Within r2SCAN, a (11-20) slab of tantalum niobium indium carbide TaNbInC (space group P-6m2, hexagonal) (6.3 Å film) is found to have a work function of 3.80 eV.
the titanium telluride TiTe (space group P63/mmc, hexagonal) was studied in r2SCAN (remark: the magnetic order is undecided), where its magnetization M equals 0.00 μ_B/atom.
Within r2SCAN, intermetallic Au2AgAl(102) (space group P4/mmm, tetragonal) (Au termination above AgAl) is found to have a half the trace of the surface stress tensor (tensile positive) of 2.7 N/m.
the lithium technetium oxide Li5TcO6 (space group C2/m, monoclinic) was studied in r2SCAN, where its mean Li Bader volume equals 2.8 Å³, its mean Tc Bader volume equals 8.2 Å³ and its mean O Bader volume equals 13.2 Å³.